Simulation summary

Calculations on a S dopant on a P site (SP) in CuPZr₄ (P4/mcc) (1 in 4) with PBEsol yield a density of states within about 0.4 eV of the Fermi level of 0.875 states/eV per atom.
With HSE06, we obtain for Pr on Ba's site in BaMo4O8(PO4)2 (I-42m) (remark: further charges may be stable; 4f levels left out) a transition level above valence band (+1/0) of 2.16 eV, a transition level below conduction band (+1/0) of 1.05 eV, a transition level above valence band (0/-1) of 2.84 eV and a transition level below conduction band (0/-1) of 0.37 eV.
Calculations on the (11-20) surface of C40 TiSi2 (P6222) with r2SCAN yield a surface energy of 1.86 J/m².
Calculations on LiPaNSe (R-3m) with r²SCAN shifted to the HSE06 gap yield a computed onset above band gap of 0.00 eV, an onset of direct absorption at 10 per μm of 0.32 eV, a direct absorption at 589 nm of 2.6 per μm and an efficiency of an ideal solar cell 0.5 μm thick by direct absorption of 2.4 %.
With r2SCAN, we obtain for Fe₆GeY₁₂ (Im3̄) a magnetisation of 0.22 T and a spin polarisation at Fermi level of -12 %.
With r²SCAN+rVV10, we obtain for SeTe₃Y₄ (R3̄m) a field gradient Vzz (Se) of -2.51 ×10²¹ V/m² and a field gradient's asymmetry (Se) of 0.00.
Calculations on AuBr₆Cu₂Tl₂ (P1̄) with r²SCAN+rVV10 yield a hole mass (at 10° from b) of 2.7 m_e, a hole mass (at 6° from the normal to the bc plane) of 3.4 m_e and a hole mass (at 9° from the normal to the ab plane) of 9.3 m_e.
Calculations on Sc6CS2 (P21/c) with r2SCAN yield an elastic constant (C46) of 1.2 GPa.
Calculations on NiRh₂S₄ (Imma) with r2SCAN yield a states at the Fermi level per eV per atom of its element (Ni 3d) of 0.44, a states at the Fermi level per eV per atom of its element (Rh 4d) of 0.64 and a states at the Fermi level per eV per atom of its element (S 3p) of 0.33.
With PBEsol, we obtain for LuV2 (P6/mmm) a bulk modulus of 114 GPa.
Calculations on AsCu₃S₃Se (Cm) with r2SCAN yield a resistivity times mean free path along worst axis of 219 ×10⁻¹⁶ Ω m².
Calculations on BCa₂Pd₆Si (R3̄m) with r2SCAN yield a mean interband ε2 from 800 to 2500 nm of 31.
With PBEsol, we obtain for Br₅ClCs₂Ru (I4mm) a volume of 31.9 Å³ per atom.
Calculations on AgMg₄PdRh₂ (R3̄m) with r2SCAN yield an interband ε2 (0.5 eV) of 58, an interband ε2 (0.75 eV) of 33, an interband ε2 (1 eV) of 25, an interband ε2 (1.25 eV) of 22, an interband ε2 (1.5 eV) of 18 and an interband ε2 (2 eV) of 15.
Calculations on As₂CdRa₂ (Cmc2₁) with HSE06 yield a computed least direct gap of 0.73 eV, a computed band gap with spin-orbit coupling of 0.65 eV and a computed least direct gap with spin-orbit coupling of 0.65 eV.
Calculations on TlLiZnS2 (I-4m2) with r2SCAN yield a lowest optical phonon at the zone centre (negative if imaginary) of 14.24 cm⁻¹.
With r²SCAN+rVV10 with dielectric-dependent hybrid r²SCAN band edges, we obtain for copper gallium diselenide (110) covered by copper indium sulfide (110) (remark: this method missed its lab check) a conduction offset (film less substrate) of -0.38 eV.
Calculations on Cu₅Ti₃ (Fmmm) with r2SCAN yield a mean Bader basin volume (Ti) of 10.8 Å³ and a mean Bader basin volume (Cu) of 15.2 Å³.
Calculations on Co₂Mg₂Si (P4/mbm) with r2SCAN yield a field gradient Vzz (Mg) of 1.91 ×10²¹ V/m², a field gradient's asymmetry (Mg) of 0.19, a quadrupole coupling size (Mg) of 9.18 MHz, a highest NQR line (Mg) of 2.73 MHz, a field gradient Vzz (Co) of 5.30 ×10²¹ V/m² and a field gradient's asymmetry (Co) of 0.44.
Calculations on F₁₁OV₄ (C2) with r²SCAN+U yield a nearest neighbours (V–O) of 1.64 Å and a nearest neighbours (V–F) of 1.91 Å.
With HSE06, we obtain for Ca₃STe₂ (P3̄m1) a computed band gap of 2.22 eV.
With r²SCAN+rVV10, we obtain for I₄Tl₂Zn (P2₁) an electron effective mass of 0.76 electron masses.
Calculations on monoclinic lanthanum dititanate with HSE06 yield a computed least direct gap of 4.50 eV and a computed band gap with spin-orbit coupling of 4.48 eV. In the lab, it shows a band gap of 3.8 eV (monoclinic perovskite).
With HSE06, we obtain for holes in DyIr3B2 (P6/mmm) a Seebeck coefficient at 900 K (doping 1e+18 per cm³) of -17 μV/K, a Seebeck coefficient at 900 K (doping 1e+19 per cm³) of -17 μV/K, a Seebeck coefficient at 900 K (doping 1e+20 per cm³) of -17 μV/K and a Seebeck coefficient at 900 K (doping 1e+21 per cm³) of -16 μV/K.